Formula, Space group, Theory, Lowest polar phonon frequency [cm⁻¹]
Ca2Mn(OH)6, P2_1/c, derived from displacements and Berry phases for the dielectric response (r2SCAN+U), 113